DFT results

Ga3AlN3As (Pm, no. 6) (+1.2% biaxial strain parallel to (001)) was studied in DFT-PBEsol, where its lowest zone-center optical phonon frequency (negative if imaginary) equals 62.48 cm^-1.